First-principles data

## rhombohedral Li2MoCl6 in R-3
r2SCAN+U+rVV10 results
theoretical single-layer band gap: 1.19 eV
theoretical minimum spin-conserving direct band gap of the monolayer: 1.39 eV

## tetragonal CsPb2F5 in I4/mmm
HSE06 results
theoretical single-layer band gap: 4.59 eV

## rhombohedral CaS2O6 in R3
HSE06 results
theoretical single-layer band gap: 7.46 eV

## orthorhombic C4H4CuN3O3 in Pnma
r2SCAN+rVV10 results
theoretical single-layer band gap: 1.31 eV
theoretical lowest single-layer direct bandgap: 1.32 eV